1. ZnAl₂SiP₄ in P222₁, orthorhombic: r2SCAN+rVV10 unit cell volume (16 atoms) 313.6 Å³, volume per atom 19.60 Å³